First-principles data

With WC, we obtain for gamma-VH2 [Fm-3m] a unit cell volume (12 atoms) of 72.78 Å³.
Calculations on Ba₃OS₂ [P-3m1, trigonal] with DFT (PBEsol) yield a unit cell volume of 165.3 Å³ and a number of formula units Z of 1.
Calculations on W₄Re₂B₃ [I4/mcm, tetragonal] with DFT (r2SCAN) yield a unit cell volume (36 atoms) of 431.6 Å³.
With WC, we obtain for PdAgSn4 [P4/mmm] a unit cell volume (6 atoms) of 141.7 Å³.
With DFT (r2SCAN), we obtain for Mg2CoIr5B2 [P4/mbm] a unit cell volume (20 atoms) of 255.6 Å³ and a volume per atom of 12.78 Å³.
With DFT (PBEsol), we obtain for Pb2Sn2SeSTe2 [Pmm2] a unit cell volume (8 atoms) of 234.7 Å³.
With DFT (r2SCAN), we obtain for HgGeS [P2₁/m, monoclinic] a unit cell volume (Z = 2) of 154.6 Å³.
Calculations on LiGeP [R3m, rhombohedral] with BEEF-vdW yield a unit cell volume (hexagonal axes) of 212.8 Å³ and a number of formula units Z of 3.